V7Ru [Im-3m], neutral Ru-on-V antisite (next to 8 V), 32-atom cell by r2SCAN -> DOS near E_F (about ±0.4 eV) 1.150 states/eV per atom
LiAlSnSe₄ [I4̄, #82] by r²SCAN0 -> photon energy at which the absorption coefficient reaches 10 μm⁻¹ 3.960 eV, reflectance (589 nm) 16.21 %, refractive index at a wavelength of 589 nm 2.348, k (589 nm) 0.000, refractive index at a wavelength of 193 nm 2.904, k (193 nm) 1.224
NaUF₅·H₂O [P2₁/c, #14] by r²SCAN+U -> zz component of the Na electric-field-gradient tensor in its principal axis system -0.77 ×10²¹ V/m², asymmetry parameter of the electric field gradient at Na 0.46, Na quadrupolar coupling constant C_Q (absolute value) 1.95 MHz, highest zero-field quadrupole resonance frequency of the Na nuclei 1.01 MHz, zz component of the O electric-field-gradient tensor in its principal axis system -14.6 ×10²¹ V/m², asymmetry parameter of the electric field gradient at O 0.80
La₂Cu₄ZnGe₃ [P4̄m2, #115] by r2SCAN -> width of the hyperbolic region 0.00 eV, mean imaginary dielectric constant ε₂ due to interband transitions at wavelengths of 800 to 2500 nm 30
HfCrB₂ [Amm2, #38] by r2SCAN -> Drude plasma energy ħΩ_p 0.95 eV, rms Fermi velocity ⟨v_F²⟩^(1/2) 2.38 ×10⁵ m/s, ρ_0λ product 139 ×10⁻¹⁶ Ω m², min. plasma freq. 0.76 eV, ω_p,max 1.03 eV, resistivity–mean free path product along the best axis 119 ×10⁻¹⁶ Ω m²
Al₃O₃N [R3̄m, #166], O-site vacancy by r²SCAN with HSE06 band edges -> 300 K emission peak width (FWHM) for capture of a CBM electron by the +1 charge state 0.75 eV
Fe5Si2B [I4/mcm] by r2SCAN -> DOS at E_F 0.71 per eV per atom
Ti₂PtAu [P4/mmm, #123] by r2SCAN -> d ln μ/d ln V of the magnetic moment μ 0.89, bulk modulus under hydrostatic loading 175 GPa
Na₃Cd₄F₁₂ [Im3̄, #204] by r2SCAN -> average volume of sodium atoms by Bader partitioning 8.9 Å³, average volume of cadmium atoms by Bader partitioning 14.0 Å³, average volume of fluorine atoms by Bader partitioning 16.0 Å³
SiH [P3̄m1, #164] by r²SCAN+rVV10 -> formation energy 0.0 eV atom⁻¹
PtGe₂ [Cmce, #64] by r2SCAN -> calculated E_g^SOC 0.00 eV [measured: PtGe2 (Pnnm): band gap 0 eV (metallic, no gap)]
AgAlSe2 [Pna21], temperature: 300 by Boltzmann equation in the hybrid HSE06 -> orientationally averaged κ_ph at T = 300 K from the BTE with HSE06 force constants 0.99 W/m·K, HSE06-BTE phonon thermal conductivity at 300 K, minimised over all directions 0.83 W/m·K, κ_L anisotropy (max/min) at 300 K from the HSE06 phonon BTE 1.33, average phonon linewidth-to-frequency ratio at 300 K from the Boltzmann transport equation with HSE06 3.97 %, wave-like tunneling fraction of κ_L at 300 K from the Boltzmann transport equation with HSE06 13.01 %
Sr₄Ir₂In₃ [C2/m, #12] by r2SCAN -> second-order elastic constant C11 51.0 GPa, second-order elastic constant C12 38.0 GPa, second-order elastic constant C13 19.7 GPa, second-order elastic constant C22 85.3 GPa, second-order elastic constant C23 29.3 GPa, second-order elastic constant C33 60.1 GPa
Y₃Rh₂In₄ [P6̄, #174] by r2SCAN -> modulus of elasticity in shear 37.7 GPa, elastic modulus 98.9 GPa, Poisson's coefficient ν 0.31, ρ 7.67 g/cc, bulk modulus under hydrostatic loading 88.5 GPa, universal anisotropic index 1.1
Sc₁₁Mg₉Pd₄ [Cmmm, #65] by r2SCAN -> nearest-neighbour bond length d(Sc–Pd) 2.70 Å, nearest-neighbour bond length d(Mg–Pd) 2.98 Å, smallest magnesium–magnesium separation d_min 3.03 Å, nearest-neighbour bond length d(Sc–Mg) 3.05 Å
MnFeGa [P6₃/mmc, #194], (101̄0) surface by r2SCAN -> surface energy 1.8 J m-2
CaLa₂GeN [P4/mmm, #123], cell parameters taken from CaLa₂SnN by HSE06 -> DOS near E_F (about ±0.2 eV) 0.346 states/eV per atom
La₂ZnO₄ [P4₂/ncm, #138], temperature: 900, bands: hse06, carriers: electrons, doping: 19 by r²SCAN's bands fitted to HSE06's (with spin-orbit coupling) -> band-gap energy of the bands employed, from HSE06 with spin-orbit coupling (SOC) 3.09 eV
LiScCl4 [P2/m] by r²SCAN + SOC -> SOC-corrected r2SCAN band gap 3.45 eV
ZrCo₂Ga₃ [Cmcm, #63] by r2SCAN -> V/N 15 Å³ per atom
C₁₀H₁₀Cl₂N₂O₈ [P2₁/c, #14] by r²SCAN+rVV10 -> electron effective mass 4.60 m₀
Ca₂CuAg [P4/mmm, #123] by r2SCAN -> average Ca Bader charge 1.31 e, average Cu Bader charge -1.36 e, average Ag Bader charge -1.26 e
La₄As₂O₄S₅ [P1, #1] by r2SCAN (remark: signs depend on the cell's orientation) -> ionic contribution to the electro-optic coefficient r11 -2.66 pm/V, ionic contribution to the electro-optic coefficient r13 -3.88 pm/V, ionic contribution to the electro-optic coefficient r22 -2.00 pm/V, ionic contribution to the electro-optic coefficient r51 -1.35 pm/V, ionic contribution to the electro-optic coefficient r63 1.79 pm/V, ionic contribution to the electro-optic coefficient r23 1.15 pm/V
Ba₂Cu₂US₅ [C2/m, #12] by r2SCAN -> second-order elastic constant C44 29.3 GPa, second-order elastic constant C55 33.7 GPa, second-order elastic constant C66 38.2 GPa, second-order elastic constant C15 -1.3 GPa, second-order elastic constant C25 -0.1 GPa, second-order elastic constant C35 -10.3 GPa